DFT results

Formula  Space group  Functional  Remark  Result
In2Rb5Cs2Br9  Amm2, No. 38  r2SCAN+rVV10  -  volume of the unit cell (Z = 2) 1574 Å³
SnCdS2  R-3m, No. 166  GGA-PBE  -  volume of the unit cell (hexagonal axes) 278.2 Å³; number of atoms in the cell 12; volume per atom 23.18 Å³
PtNbSi  Pnma, No. 62  r²SCAN  -  volume of the unit cell (Z = 4) 182.3 Å³
potassium tetraselenoantimonate (K3SbSe4)  R3c, No. 161  r2SCAN+rVV10  -  volume of the unit cell (hexagonal axes, 48 atoms) 1508 Å³
CuPdLa2Ge4  Amm2, No. 38  r²SCAN  -  volume of the unit cell 330.2 Å³; number of formula units Z 2
Ni4CaS6O2  R-3m, No. 166  HSE  doubtful  volume of the unit cell (hexagonal axes) 733.9 Å³; number of formula units Z 3
Ca3NBi  P6_3/mmc, No. 194  GGA-PBEsol  -  volume of the unit cell 242.1 Å³; number of formula units Z 2; volume per atom 24.21 Å³
zinc aluminate (ZnAl2O4)  Cmcm, No. 63  GGA-PBEsol  -  volume of the unit cell 243.4 Å³; number of formula units Z 4